Mg2Hg6S5Se3 (space group P3m1) by DFT (LDA) (remark: doubtful: it includes the strain energy of another functional's geometry) → formation energy from the elements -0.53 eV atom⁻¹
Sr₂InTaO₆ (space group Fm3̄m, no. 225) by DFT-r2SCAN → formation energy from the elements -2.94 eV atom⁻¹
Ti₂VBi (space group P4/mmm, no. 123) by PET-OMat-S (machine-learned potential) → formation energy from the elements -0.02 eV atom⁻¹
MgGeS₂ (space group P4/mmm, no. 123) by LAK → formation energy from the elements -0.82 eV atom⁻¹
Ga₃Se₄ (space group Cc, no. 9) by r2SCAN+rVV10 → formation energy from the elements -0.63 eV atom⁻¹
thorium oxide sulfide (space group P4/nmm, no. 129) by MS2 → formation energy from the elements -3.13 eV atom⁻¹
YTi₂Al₄ (space group I4/mmm, no. 139) by DFT-PBEsol → formation energy from the elements -0.44 eV atom⁻¹
ZrCuGe₂ (space group P4/nmm, no. 129) by MS-B86bl (remark: doubtful: it includes the strain energy of another functional's geometry) → formation energy from the elements -0.56 eV atom⁻¹
CrP₄O₁₂ (space group C2/c, no. 15) by r2SCAN+U → formation energy from the elements -2.23 eV atom⁻¹
Cr₅Sn (space group Cmmm, no. 65) by TPSS (remark: doubtful: it includes the strain energy of another functional's geometry) → formation energy from the elements 0.19 eV atom⁻¹
RbPaAs₂O₆ (space group R3̄, no. 148) by DFT-r2SCAN → formation energy from the elements -2.31 eV atom⁻¹
Re2Ti2S3Te5 (space group P3m1) by PET-OMAD-S (machine-learned potential) (remark: doubtful: it includes the strain energy of another functional's geometry) → formation energy from the elements -0.36 eV atom⁻¹
Pb₃S₂Se (space group I4/mmm, no. 139) by DFT-r2SCAN → formation energy from the elements -0.67 eV atom⁻¹
KLiOsBr₆ (space group P3̄1c, no. 163) by r2SCAN+rVV10 → formation energy from the elements -0.91 eV atom⁻¹
K₂BaCeO₄ (space group P2/m, no. 10) by DFT-r2SCAN → formation energy from the elements -2.64 eV atom⁻¹
PbZn(SeO₄)₂ (space group R3̄, no. 148) by DFT-r2SCAN → formation energy from the elements -1.00 eV atom⁻¹
LiAgUBr₆ (space group Pnn2, no. 34) by r2SCAN+U → formation energy from the elements -1.38 eV atom⁻¹
Pb5SnS3Te3 (space group P3m1) by SevenNet-l3i5 (machine-learned potential) → formation energy from the elements -0.44 eV atom⁻¹
RbCd4P2Bi (space group R-3m) by SOGGA → formation energy from the elements -0.09 eV atom⁻¹
La₄Ga₂N (space group C2/m, no. 12) by DFT-r2SCAN → formation energy from the elements -0.82 eV atom⁻¹
Lu₂S (space group P6₃mc, no. 186) by DFT-r2SCAN → formation energy from the elements -1.39 eV atom⁻¹
NiAuIn (space group Imma, no. 74) by DFT-r2SCAN → formation energy from the elements -0.16 eV atom⁻¹
GeSe₀.₆₂₅Te₀.₃₇₅ (space group Pnma, no. 62), random substitutional alloy by r2SCAN+rVV10 → formation energy from the elements -0.13 eV atom⁻¹
Ba₂Au₅Al (space group I4mm, no. 107) by DFT-r2SCAN → formation energy from the elements -0.66 eV atom⁻¹